DFT-r2SCAN run on (100)-oriented Ni3Cu2 surface [C2/m, #12] finished: adsorption energy of intact H2O (r²SCAN) = -0.57 eV